DFT results

1. CdMnS₂ [Pna2₁]: r2SCAN computed bandgap 2.1 eV [lab value: Mn0.5Cd0.5S (alloy): optical gap = 2.24 eV (powder, direct-gap plot, (αhν)^2, diffuse reflectance Tauc plot)]
2. GaNaS₂ [I4/mcm]: r2SCAN density 2.98 g/cm^3, cohesive energy per atom 3.51 eV per atom
3. Ga₆In₂SbSe₅Te₂ [P3m1], middle dopant pair: r²SCAN+D4 (remark: doubtful: it includes the strain energy of another functional's geometry) pair interaction energy E_int (negative values indicate attraction) 0.504 eV
4. Co₆Ni₁₆SnY₆ [Fm-3m]: r2SCAN density 7.75 g/cm^3, E_hull (compound itself excluded from the hull) 40 meV/atom, cohesive energy per atom 4.78 eV per atom, density of states at the Fermi level 0.57 per eV per atom
5. In2GaAlP4 [Cm], -1% biaxial strain in the (001) plane: r2SCAN static k value 11
6. Ge-I: PBE (remark: without LO-TO splitting) highest optical phonon frequency at Γ 275 cm-1 [lab value: highest zone-centre phonon = 300.6 cm⁻¹ (diamond, Raman)]
7. antifluorite Mg₂Si, uniaxial strain ∥ [111]: +1.6%, transverse dimensions constant: PET-MAD-S 1.6 (machine-learned potential) strain energy per atom 2.074 meV/atom, uniaxial stress (tension positive) 1.902 GPa
8. B₃FO₄ [Cmc2₁]: r2SCAN net magnetization 0.0 μB per atom
9. CoF₆Sn [R-3]: r2SCAN net magnetization 0.0 μB per atom
10. AlGaTe₂ [R3m]: r²SCAN+D4 density 4.71 g/cm^3, E_hull (compound itself excluded from the hull) 2 meV/atom
11. INi₂Y₂ [P6₃/mmc]: a learned potential, harmonic, on a structure that the potential relaxed and DFT didn't wavenumber of the lowest-lying q = 0 optical phonon computed with an ML potential (negative for an unstable mode) 34 cm-1, ML-potential frequency of the top Gamma-point phonon excluding the LO shift 266 cm-1, minimum phonon frequency over cell-doubling q-points with a machine-learned interatomic potential (negative values denote imaginary frequencies) 18 cm-1, largest imaginary phonon frequency from a machine-learning potential (given as negative, 0 if none) 0 cm-1, maximum phonon frequency (machine-learning potential) 278 cm-1, ⟨ωph⟩ (ML potential) 126 cm-1
12. Cd₄Ge₃Sr [P4/mmm]: r2SCAN density 6.62 g/cm^3, E_hull (compound itself excluded from the hull) 51 meV/atom, cohesive energy per atom 2.41 eV per atom, density of states at the Fermi level 0.17 per eV per atom
13. Al₂Au₂Th [P4/nmm]: r2SCAN net magnetization 0.0 μB per atom
14. CsCuTe [P6₃/mmc]: r²SCAN+rVV10 net magnetization 0.0 μB per atom
15. HgAlS2 [Pbam]: r²SCAN+rVV10 computed bandgap 2.2 eV
16. CaLi [Pm-3m]: LDA density 1.35 g/cm^3, density of states at the Fermi level 1.03 per eV per atom